* PtPd2Al in Fmmm: HSE calculated VBM–CBM gap 0.00 eV
* PaRb₂Te₄U in P2/m: r²SCAN+rVV10 avg. Bader charge (Rb) 0.77 e, avg. Bader charge (Pa) 1.77 e, avg. Bader charge (U) 1.66 e, avg. Bader charge (Te) -1.24 e
* GaO₆RhTa in P4₂nm: r²SCAN ΘCW -2.6 K
* LaPtSb in F4̄3m: r²SCAN+rVV10 shifted to the HSE06 gap n(0) 4.10, ε_inf 16.8, RI at 589 nm 5.60, energy at which direct absorption first reaches 1 per micrometre 0.94 eV, calculated absorption onset relative to the band gap 0.06 eV, energy at which direct absorption first reaches 10 per micrometre 1.62 eV